Compound  Symmetry  Method  Result
K$_2$La$_2$IrO$_7$  R$\bar{3}$c, rhombohedral  DFT-r2SCAN  VB1–VB2 splitting in the spin channel of the VBM 0.00 eV
NaCeBe$_2$H$_8$  R$\bar{3}$, rhombohedral  DFT-r2SCAN  VB1–VB2 splitting in the spin channel of the VBM 2.19 eV; E$_{VBM}$ − E$_{VBM}$(opposite spin) 2.17 eV
K2CdMnCl6  Fm-3m  r2SCAN+U+rVV10  VB1–VB2 splitting in the spin channel of the VBM 0.54 eV
Sr$_3$Fe$_2$TeO$_9$  P$\bar{3}$c1, trigonal  r2SCAN+U  VB1–VB2 splitting in the spin channel of the VBM 0.00 eV
KO$_2$  C2/c, monoclinic  DFT-r2SCAN  VB1–VB2 splitting in the spin channel of the VBM 0.00 eV
VS$_3$O$_9$  Cc, monoclinic  r2SCAN+U  VB1–VB2 splitting in the spin channel of the VBM 0.01 eV
MgMnF6  P-31c  r2SCAN+U  VB1–VB2 splitting in the spin channel of the VBM 0.00 eV
Lu$_2$Ru$_2$O$_7$  Fd$\bar{3}$m, cubic  DFT-r2SCAN  VB1–VB2 splitting in the spin channel of the VBM 0.02 eV
CeYBr$_3$  C2/m, monoclinic  r2SCAN+rVV10  VB1–VB2 splitting in the spin channel of the VBM 0.00 eV
Sr$_2$Y$_4$Cu$_2$Fe$_2$O$_{13}$  C2/c, monoclinic  r2SCAN+U  VB1–VB2 splitting in the spin channel of the VBM 0.26 eV
MnCrSnO$_6$  P4$_2$nm, tetragonal  r2SCAN+U  VB1–VB2 splitting in the spin channel of the VBM 0.00 eV
LiFeSe$_4$O$_{10}$  Pnc2, orthorhombic  r2SCAN+U  VB1–VB2 splitting in the spin channel of the VBM 0.06 eV
TlInVBr$_6$  P$\bar{3}$1c, trigonal  r2SCAN+U+rVV10  VB1–VB2 splitting in the spin channel of the VBM 0.00 eV
Mn(SO4)F  C2/c  r2SCAN+U  VB1–VB2 splitting in the spin channel of the VBM 0.73 eV
MnThSe$_3$  Cmcm, orthorhombic  DFT-r2SCAN  VB1–VB2 splitting in the spin channel of the VBM 0.41 eV
Gd3BiO7  P-1  DFT-r2SCAN  VB1–VB2 splitting in the spin channel of the VBM 0.06 eV
Ca2NiPaO6  C2/m  r2SCAN+U  VB1–VB2 splitting in the spin channel of the VBM 0.34 eV
NaRu(CO$_3$)$_2$  R$\bar{3}$, rhombohedral  DFT-r2SCAN  VB1–VB2 splitting in the spin channel of the VBM 0.00 eV
Na$_5$RuO$_5$  C2/m, monoclinic  DFT-r2SCAN  VB1–VB2 splitting in the spin channel of the VBM 0.16 eV
CaMnSe$_2$  P$\bar{3}$m1, trigonal  DFT-r2SCAN  VB1–VB2 splitting in the spin channel of the VBM 0.12 eV
CsAgInF$_6$  Imma, orthorhombic  DFT-r2SCAN  VB1–VB2 splitting in the spin channel of the VBM 0.25 eV
Ca$_2$CrO$_4$  Pna2$_1$, orthorhombic  r2SCAN+U  VB1–VB2 splitting in the spin channel of the VBM 0.00 eV
PbInNpBr6  P-31c  r2SCAN+rVV10  VB1–VB2 splitting in the spin channel of the VBM 0.07 eV
K$_2$NiVS$_4$  Fddd, orthorhombic  r2SCAN+rVV10  VB1–VB2 splitting in the spin channel of the VBM 0.14 eV